First-principles data

[r2SCAN meta-GGA] tetragonal CaY2Rh2 in No. 127: optical absorption per unit volume of a small spherical particle in water between 400 and 700 nm = 16 μm²/μm³, optical absorption per unit volume of a small spherical particle in water between 700 and 1350 nm = 6.1 μm²/μm³
[r2SCAN meta-GGA] orthorhombic TmNiC2 in No. 38: optical absorption per unit volume of a small spherical particle in water between 400 and 700 nm = 16 μm²/μm³, optical absorption per unit volume of a small spherical particle in water between 700 and 1350 nm = 7.4 μm²/μm³
[r2SCAN meta-GGA] rhombohedral Sc4Ir2Ag in No. 166: optical absorption per unit volume of a small spherical particle in water between 400 and 700 nm = 16 μm²/μm³, optical absorption per unit volume of a small spherical particle in water between 700 and 1350 nm = 6.6 μm²/μm³
[r2SCAN meta-GGA] tetragonal LaRhP in No. 109: optical absorption per unit volume of a small spherical particle in water between 400 and 700 nm = 17 μm²/μm³, optical absorption per unit volume of a small spherical particle in water between 700 and 1350 nm = 5.6 μm²/μm³
[r2SCAN meta-GGA] CaPtIn in P-62m: optical absorption per unit volume of a small spherical particle in water between 400 and 700 nm = 24 μm²/μm³, optical absorption per unit volume of a small spherical particle in water between 700 and 1350 nm = 5.8 μm²/μm³
[r2SCAN meta-GGA] tetragonal Sr2CaAg2 in No. 127: optical absorption per unit volume of a small spherical particle in water between 400 and 700 nm = 49 μm²/μm³, optical absorption per unit volume of a small spherical particle in water between 700 and 1350 nm = 5.1 μm²/μm³
[r²SCAN+rVV10] orthorhombic Ba2CuAs3 in No. 69: optical absorption per unit volume of a small spherical particle in water between 400 and 700 nm = 15 μm²/μm³, optical absorption per unit volume of a small spherical particle in water between 700 and 1350 nm = 5.9 μm²/μm³
[r2SCAN meta-GGA] monoclinic Ag4Zn5Ga2 in No. 10: optical absorption per unit volume of a small spherical particle in water between 400 and 700 nm = 9.5 μm²/μm³, optical absorption per unit volume of a small spherical particle in water between 700 and 1350 nm = 2.3 μm²/μm³
[r2SCAN meta-GGA] orthorhombic Pd2TiSi in No. 63: optical absorption per unit volume of a small spherical particle in water between 400 and 700 nm = 14 μm²/μm³, optical absorption per unit volume of a small spherical particle in water between 700 and 1350 nm = 3.8 μm²/μm³
[r2SCAN meta-GGA] monoclinic Sc2PtSn in No. 11: optical absorption per unit volume of a small spherical particle in water between 400 and 700 nm = 18 μm²/μm³, optical absorption per unit volume of a small spherical particle in water between 700 and 1350 nm = 3.9 μm²/μm³
[r2SCAN meta-GGA] tetragonal Cs2KPa2O7 in No. 139: optical absorption per unit volume of a small spherical particle in water between 400 and 700 nm = 3.3 μm²/μm³, optical absorption per unit volume of a small spherical particle in water between 700 and 1350 nm = 8.0 μm²/μm³
[r2SCAN meta-GGA] orthorhombic Ca2Ni2Sn in No. 71: optical absorption per unit volume of a small spherical particle in water between 400 and 700 nm = 21 μm²/μm³, optical absorption per unit volume of a small spherical particle in water between 700 and 1350 nm = 6.6 μm²/μm³